compound & symmetry & method & result \\
\hline
CuGaI4 & P-42c & r2SCAN+rVV10 & cell volume V 421.7 Å³; number of atoms in the cell 12; volume per atom 35.14 Å³ \\
Lu1 O8 Ta2 Tl1 & P2, no. 3 & r²SCAN & cell volume V 151.4 Å³; number of formula units Z 1 \\
Ca1 Cr2 In1 O8 & I$\bar{4}$m2, no. 119 & r2SCAN+U & cell volume V 310.1 Å³; number of atoms in the cell 24; volume per atom 12.92 Å³ \\
Sn1 Y1 & Cmcm, no. 63 & r²SCAN & cell volume V (8 atoms) 220.3 Å³ \\
Nb1 Ru2 & P$\bar{6}$m2, no. 187 & LDA & cell volume V (Z = 2) 86.51 Å³ \\
Hf1 O6 Sr2 Ti1 & Pc, no. 7 & r²SCAN & cell volume V 257.0 Å³; number of atoms in the cell 20 \\
Cd1 Cs1 Li1 Te2 & I$\bar{4}$m2, no. 119 & TM & cell volume V (Z = 2) 328.3 Å³ \\
Ag5In3Sn4 & Pmm2 & PET-OMat-S (machine-learned potential) & cell volume V 276.0 Å³; number of atoms in the cell 12 \\
ScGa & Cmcm & r²SCAN & cell volume V 159.3 Å³; number of atoms in the cell 8; volume per atom 19.91 Å³ \\
LiHfRhGe & F-43m & PET-MAD-S 1.6 (machine-learned potential) & cell volume V (Z = 4) 239.9 Å³ \\
WN & P63mc & GGA-PBEsol & cell volume V (Z = 2) 46.27 Å³ \\
Cd1 Ga4 Sb4 Te1 & Imm2, no. 44 & r²SCAN & cell volume V (Z = 2) 600.4 Å³ \\
Ca5 Sr3 & R$\bar{3}$m, no. 166 & GGA-PBEsol & cell volume V (hexagonal axes, 24 atoms) 1071 Å³; volume per atom 44.61 Å³ \\
Au2 O4 Pt1 Sn1 & P$\bar{3}$m1, no. 164 & MACE-MPA-0 (machine-learned potential) & cell volume V (Z = 1) 122.1 Å³ \\
D022 titanium trialuminide & - & r²SCAN & cell volume V (Z = 2) 125.2 Å³ \\
Sm-type lithium & - & PET-OMAD-S (machine-learned potential) & cell volume V (hexagonal axes, 9 atoms) 182.6 Å³ \\